First-principles data

zirconium aluminum silicide (Zr2AlSi2) [P4/mbm] | DFT-PBE | magnetization M 0.00 μ_B/atom
silver palladium oxide (Ag2PdO4) [P42/mmc], no spin | DFT-PBE | ρ 6.79 g/cc | energy of cohesion 3.15 eV per atom | total density of states (TDOS) at E_F 0.21 per eV per atom
CdCrS2 [I212121] | DFT-r2SCAN | electron effective mass 1.20 m_e
rubidium oxide (RbO2) [I4/mmm], on the lattice of BaO2 | DFT-PBEsol | DOS within ~0.2 eV of E_F 1.758 states/eV per atom | mean Fermi velocity ⟨v_F⟩ 1.206 10⁵ m/s | C11 81.09 GPa | C12 90.33 GPa | C13 12.85 GPa | C33 104.7 GPa
BeLi2SiTe4 [I-4] | DFT-r2SCAN | electron effective mass 0.66 m_e
W7Ta intermetallic [P-4m2] | DFT-r2SCAN | bulk modulus B_0 301 GPa
C3GeSi3Sn [P3m1] | RPBE+D3 | DOS within ~0.4 eV of E_F 0.143 states/eV per atom
barium palladium arsenide (BaPd2As2) [P4/mmm] | DFT-PBE | ρ 7.39 g/cc | decomposition energy (negative if stable) 16 meV/atom | energy of cohesion 3.82 eV per atom | total density of states (TDOS) at E_F 0.35 per eV per atom
sodium palladium copper hydride (Na2PdCuH6) [Fm-3m] | DFT-PBEsol | E_f -0.21 eV per atom
double perovskite Cs2F6InK | DFT-HSE06 | theoretical direct band gap 8.03 eV
Cl2OOs [Immm] | r²SCAN+rVV10 | maximum on-site magnetic moment 0.39 μ_B | J_s 0.00 T
barium zirconium titanium oxide (Ba2ZrTiO6) [Fm-3m] | DFT-PBEsol (remark: doubtful: two programs disagree under PBEsol) | static relative permittivity 104.7